DFT results

CuAuIn2Te4 (#82) (T = 300 K) was studied in r²SCAN+rVV10, where its lattice thermal conductivity equals 0.99 W/(m K), its κ_lat without phonon-isotope scattering equals 0.99 W/(m K), its κL at 100 nm grain size equals 0.66 W/(m K), its lattice component of thermal diffusivity equals 0.76 mm²/s, its isochoric volumetric heat capacity equals 1.29 MJ/(m³ K) and its anharmonic linewidth/frequency (heat-capacity-weighted, %) equals 5.1. Sr3InCrO6 (#167) (T = 600 K) was studied in r²SCAN+U, where its a-axis lattice thermal conductivity equals 2.4 W/(m K), its lattice thermal conductivity along [010] equals 2.4 W/(m K) and its c-axis lattice thermal conductivity equals 4.0 W/(m K). Within DFT (r2SCAN), CaMnGe (#129) (T = 600 K) is found to have an a-axis lattice thermal conductivity of 3.7 W/(m K), a lattice thermal conductivity along [010] of 3.7 W/(m K) and a c-axis lattice thermal conductivity of 2.2 W/(m K). Zr2Ni2AlBi (#122) (T = 600 K) was studied in DFT (r2SCAN), where its lattice thermal conductivity equals 4.3 W/(m K), its κ_lat without phonon-isotope scattering equals 4.3 W/(m K), its κL at 100 nm grain size equals 3.0 W/(m K), its lattice component of thermal diffusivity equals 2.0 mm²/s, its isochoric volumetric heat capacity equals 2.16 MJ/(m³ K) and its anharmonic linewidth/frequency (heat-capacity-weighted, %) equals 1.4. Within DFT (r2SCAN), Sr2CdZnO2S2 (#156) (T = 300 K) is found to have a lattice thermal conductivity of 4.2 W/(m K), a κ_lat without phonon-isotope scattering of 4.2 W/(m K), a κL at 100 nm grain size of 2.8 W/(m K), a lattice component of thermal diffusivity of 2.3 mm²/s, an isochoric volumetric heat capacity of 1.82 MJ/(m³ K) and an anharmonic linewidth/frequency (heat-capacity-weighted, %) of 2.4. Ba2CaIn2As4 (C2/m) (at 600 K) was studied in r²SCAN+rVV10, where its lattice thermal conductivity equals 0.82 W/(m K), its κ_lat without phonon-isotope scattering equals 0.82 W/(m K), its κL at 100 nm grain size equals 0.69 W/(m K), its lattice component of thermal diffusivity equals 0.57 mm²/s, its isochoric volumetric heat capacity equals 1.43 MJ/(m³ K) and its anharmonic linewidth/frequency (heat-capacity-weighted, %) equals 6.2. Within DFT (r2SCAN), full-Heusler Co2FeAl (T = 600 K) (remark: metallic, and in good metals electrons carry most of the heat; by PBEsol, their part is 140 W/(m K) at 300 K; the lattice part leaves out scattering by electrons, so may be too high) is found to have a lattice thermal conductivity of 23 W/(m K), a κ_lat without phonon-isotope scattering of 23 W/(m K), a κL at 100 nm grain size of 17 W/(m K), a lattice component of thermal diffusivity of 6.5 mm²/s, an isochoric volumetric heat capacity of 3.54 MJ/(m³ K) and an anharmonic linewidth/frequency (heat-capacity-weighted, %) of 0.81. NiGa(BO3)2 (#2) (T = 300 K) was studied in r²SCAN+U, where its lattice thermal conductivity equals 14 W/(m K), its κ_lat without phonon-isotope scattering equals 14 W/(m K), its κL at 100 nm grain size equals 9.2 W/(m K), its lattice component of thermal diffusivity equals 4.5 mm²/s, its isochoric volumetric heat capacity equals 2.98 MJ/(m³ K) and its anharmonic linewidth/frequency (heat-capacity-weighted, %) equals 1.2.